Simulation summary

crystal & symmetry & theory & VBM offset between the two spin channels [eV] & E_CBM(opposite spin) − E_CBM [eV] \\
\hline
Bi1 Mg1 Mn1 O6 & P1̄ & r2SCAN meta-GGA & 0.15 & 1.45 \\